DFT-r2SCAN run on Cs2GeO3 (caesium metagermanate) in C2/m, #12, temperature: 300 finished: maximum directional lattice thermal conductivity at 300 K from the Boltzmann transport equation with r2SCAN = 0.81 W m-1 K-1, isotope-pure κ_ph at T = 300 K, averaged over directions (BTE, r2SCAN) = 0.71 W m-1 K-1, τ_4ph⁻¹/τ_tot⁻¹ for heat-carrying modes (r2SCAN-BTE, T = 300 K) = 29.0 %, mean free path above which phonons carry half of the heat at 300 K (Boltzmann transport, r²SCAN) = 5.2 nm, lattice thermal conductivity κ_a at 300 K from r2SCAN BTE calculations = 0.77 W m-1 K-1, lattice thermal cond. κ_latt ∥ b (T = 300 K, r2SCAN, Boltzmann eq.) = 0.62 W m-1 K-1
DFT-r2SCAN run on inverse spinel magnesium indate in Imma, #74 finished: maximum directional lattice thermal conductivity at 300 K from the Boltzmann transport equation with r2SCAN = 21.55 W m-1 K-1
DFT-r2SCAN run on W3Mg2O8 in P63mc, #186, temperature: 300 finished: maximum directional lattice thermal conductivity at 300 K from the Boltzmann transport equation with r2SCAN = 23.98 W m-1 K-1, isotope-pure κ_ph at T = 300 K, averaged over directions (BTE, r2SCAN) = 20.16 W m-1 K-1, τ_4ph⁻¹/τ_tot⁻¹ for heat-carrying modes (r2SCAN-BTE, T = 300 K) = 1.7 %, mean free path above which phonons carry half of the heat at 300 K (Boltzmann transport, r²SCAN) = 104.3 nm, lattice thermal conductivity κ_a at 300 K from r2SCAN BTE calculations = 23.98 W m-1 K-1, lattice thermal cond. κ_latt ∥ b (T = 300 K, r2SCAN, Boltzmann eq.) = 23.98 W m-1 K-1
r2SCAN+rVV10 run on Cs8AuTl6In5 in C2/c finished: maximum directional lattice thermal conductivity at 300 K from the Boltzmann transport equation with r2SCAN = 0.21 W m-1 K-1
DFT-r2SCAN run on chalcopyrite silver aluminium telluride finished: maximum directional lattice thermal conductivity at 300 K from the Boltzmann transport equation with r2SCAN = 1.67 W m-1 K-1
DFT-r2SCAN run on CeLi2As2 in P-3m1, #164 finished: maximum directional lattice thermal conductivity at 300 K from the Boltzmann transport equation with r2SCAN = 13.87 W m-1 K-1
DFT-r2SCAN run on Er2Te4O11 in C2/c, #15 finished: maximum directional lattice thermal conductivity at 300 K from the Boltzmann transport equation with r2SCAN = 3.58 W m-1 K-1
r2SCAN+rVV10 run on In3ZnAsSe4 in P1, #1 finished: maximum directional lattice thermal conductivity at 300 K from the Boltzmann transport equation with r2SCAN = 5.21 W m-1 K-1
r2SCAN+rVV10 run on Al3InSb4 in P-43m, #215 finished: maximum directional lattice thermal conductivity at 300 K from the Boltzmann transport equation with r2SCAN = 20.96 W m-1 K-1
DFT-r2SCAN run on ZrSi2O6 in C2/c, #15 finished: maximum directional lattice thermal conductivity at 300 K from the Boltzmann transport equation with r2SCAN = 12.11 W m-1 K-1, lattice thermal conductivity enhancement on isotopic purification at 300 K (r2SCAN) = 0.72 %
DFT-r2SCAN run on Ag2GeO3 (silver metagermanate) in P212121, #19, temperature: 300 finished: maximum directional lattice thermal conductivity at 300 K from the Boltzmann transport equation with r2SCAN = 1.64 W m-1 K-1, isotope-pure κ_ph at T = 300 K, averaged over directions (BTE, r2SCAN) = 1.44 W m-1 K-1, τ_4ph⁻¹/τ_tot⁻¹ for heat-carrying modes (r2SCAN-BTE, T = 300 K) = 11.7 %, mean free path above which phonons carry half of the heat at 300 K (Boltzmann transport, r²SCAN) = 12.4 nm, lattice thermal conductivity κ_a at 300 K from r2SCAN BTE calculations = 1.64 W m-1 K-1, lattice thermal cond. κ_latt ∥ b (T = 300 K, r2SCAN, Boltzmann eq.) = 1.17 W m-1 K-1